[r²SCAN] Cs2LiAsO4 in Cmc21 (remark: signs depend on the cell's orientation): e15 = 0.02 C/m2, e24 = 0.05 C/m2, e31 = 0.02 C/m2, e32 = 0.02 C/m2, e33 = 0.00 C/m2
[r²SCAN+rVV10 and r²SCAN] rhombohedral Bi2Ge2Te5 in R3m, No. 160 (remark: signs depend on the cell's orientation): e15 = -0.01 C/m2, e22 = -0.60 C/m2, e31 = 0.07 C/m2, e33 = -0.74 C/m2
[r²SCAN+U and HSE06] triclinic Ti2V2O7 in P1, No. 1 (remark: signs depend on the cell's orientation): e31 = 0.31 C/m2, e32 = 0.43 C/m2, e33 = 0.45 C/m2, e34 = 0.10 C/m2, e35 = -0.11 C/m2, e36 = -0.11 C/m2
[r²SCAN+rVV10 and r²SCAN] triclinic C7H14O2Cl2 in P1, No. 1 (remark: signs depend on the cell's orientation): e11 = 0.19 C/m2, e12 = 0.04 C/m2, e13 = 0.07 C/m2, e14 = 0.06 C/m2, e15 = 0.00 C/m2, e16 = -0.06 C/m2